First-principles data

Task: estimate the r2SCAN result for YCoCuGe2 (I-4m2).
Answer: occupation n_4d per Y atom 2.2, occupied Y 4d band center relative to the Fermi level -2.82 eV, occupation n_3d per Co atom 7.8, occupied Co 3d band center relative to the Fermi level -2.39 eV, occupation n_3d per Cu atom 9.7 and occupied Cu 3d band center relative to the Fermi level -3.83 eV

Q: What does r2SCAN give for Sc2RuAl (Fm-3m)?
A: The occupation n_3d per Sc atom is 1.9, the occupied Sc 3d band center relative to the Fermi level is -1.91 eV, the occupation n_4d per Ru atom is 7.4, the occupied Ru 4d band center relative to the Fermi level is -2.07 eV, the occupation n_3p per Al atom is 2.6 and the occupied Al 3p band center relative to the Fermi level is -2.32 eV.

Q: What does r2SCAN give for CrNi₁₄Pt (No. 123)?
A: The occupation n_3d per Cr atom is 5.2, the occupied Cr 3d band center relative to the Fermi level is -1.77 eV, the occupation n_3d per Ni atom is 8.8, the occupied Ni 3d band center relative to the Fermi level is -2.29 eV, the occupation n_5d per Pt atom is 9.0 and the occupied Pt 5d band center relative to the Fermi level is -4.27 eV.

Task: estimate the r2SCAN result for Ba₂PtGa₃ (No. 25).
Answer: occupation n_5p per Ba atom 5.9, occupied Ba 5p band center relative to the Fermi level -13.62 eV, occupation n_5d per Pt atom 9.2, occupied Pt 5d band center relative to the Fermi level -2.97 eV, occupation n_4s per Ga atom 1.3 and occupied Ga 4s band center relative to the Fermi level -6.18 eV

Task: estimate the r2SCAN result for Y5PdGa2 (Pbam).
Answer: occupation n_4d per Y atom 1.9, occupied Y 4d band center relative to the Fermi level -1.62 eV, occupation n_4d per Pd atom 9.2, occupied Pd 4d band center relative to the Fermi level -3.85 eV, occupation n_4s per Ga atom 1.2 and occupied Ga 4s band center relative to the Fermi level -6.09 eV

Task: estimate the r2SCAN result for ZrHg2In (P4/mmm).
Answer: occupation n_5p per In atom 2.6 and occupied In 5p band center relative to the Fermi level -3.26 eV

Q: What does r²SCAN+rVV10 give for Ba₂CrS₃ (No. 62)?
A: The occupation n_5p per Ba atom is 6.0, the occupied Ba 5p band center relative to the Fermi level is -13.28 eV, the occupation n_3d per Cr atom is 4.8, the occupied Cr 3d band center relative to the Fermi level is -2.10 eV, the occupation n_3p per S atom is 5.2 and the occupied S 3p band center relative to the Fermi level is -3.16 eV.

Task: estimate the r2SCAN result for HfZrFeCu (No. 216).
Answer: occupation n_5d per Hf atom 3.1, occupied Hf 5d band center relative to the Fermi level -2.17 eV, occupation n_4d per Zr atom 3.2, occupied Zr 4d band center relative to the Fermi level -2.18 eV, occupation n_3d per Fe atom 6.9 and occupied Fe 3d band center relative to the Fermi level -1.66 eV